r²SCAN+SOC predicts that Cu2ZnAl2Se5 (space group Cm, No. 8) has a directionally averaged hole effective mass (harmonic mean) of 0.495 m_0.

r2SCAN predicts that LiCdBN2 (space group I-4m2, No. 119) has a directionally averaged hole effective mass (harmonic mean) of 0.906 m_0, a shear modulus (VRH average) of 18.99 GPa, an aggregate Young's modulus Y (VRH) of 52.90 GPa, an elastic stiffness constant C11 of 106.3 GPa and an elastic stiffness constant C12 of 57.00 GPa.

r2SCAN predicts that Ga4P2AsSb (space group Pmm2, No. 25) (remark: doubtful) has a directionally averaged hole effective mass (harmonic mean) of 0.162 m_0.

HISS gives gallium vanadate (space group I41/a, No. 88) (remark: doubtful) a directionally averaged hole effective mass (harmonic mean) of 5.983 m_0.

rVV10 predicts that C5FeO5 (space group C2/c) (at 1 GPa) (remark: doubtful) has a directionally averaged hole effective mass (harmonic mean) of 5.373 m_0.

vdW-DF2 predicts that Rb2NaInCl4 (space group P2/m, No. 10) has a directionally averaged hole effective mass (harmonic mean) of 1.547 m_0.

r2SCAN predicts that Sn4HfS4Se6 (space group P3m1, No. 156) (at the lattice parameters of Sn4GeS4Se6) has a directionally averaged hole effective mass (harmonic mean) of 0.554 m_0.

PBEsol gives Ba2TaNbO7 (space group Amm2) (remark: doubtful) a directionally averaged hole effective mass (harmonic mean) of 1.813 m_0.

GLLB-SC gives Ge4H6Cl10Si4 (space group P-1, No. 2) (remark: doubtful) a directionally averaged hole effective mass (harmonic mean) of 3.066 m_0.

LDA predicts that KLaSe2 (space group P-3m1, No. 164) has a directionally averaged hole effective mass (harmonic mean) of 0.621 m_0.

LAK gives Ba5SrTi4O14 (space group Amm2, No. 38) (external pressure of 1.5 GPa) (remark: doubtful) a directionally averaged hole effective mass (harmonic mean) of 1.453 m_0.

LDA gives CaPbTl2Se2Cl2 (space group R3m, No. 160) a directionally averaged hole effective mass (harmonic mean) of 0.409 m_0.

HSEsol predicts that Li2Tl2STeSe2 (space group P1) has a directionally averaged hole effective mass (harmonic mean) of 0.362 m_0, a shear modulus (VRH average) of 13.87 GPa, an aggregate Young's modulus Y (VRH) of 36.43 GPa, a highest Gamma-point phonon wavenumber of the calculated cell of 375.4 1/cm, an enthalpy of mixing ΔH_mix from the C2 end members Li2Tl2STe3 and Li2Tl2SSe3 of 3.853 meV per atom and a Poisson's ratio (Voigt–Reuss–Hill average) of 0.313.

PBEsol gives K2TaSBr5 (space group I4mm) (remark: doubtful) a directionally averaged hole effective mass (harmonic mean) of 1.127 m_0.

r²SCAN+D3(BJ) gives Bi4S3SeTe2 (space group R3m, No. 160) a directionally averaged hole effective mass (harmonic mean) of 0.666 m_0.

r²SCAN+SOC gives Ba3RaF8 (space group Pm-3m, No. 221) a directionally averaged hole effective mass (harmonic mean) of 3.990 m_0 and an enthalpy of mixing ΔH_mix from the Fm-3m end members RaF2 and BaF2 of 2.453 meV per atom.